MoNb₂Te₄ in #1 | r²SCAN+rVV10 | unit cell volume (Z = 2) 375.2 Å³ | volume per atom 26.80 Å³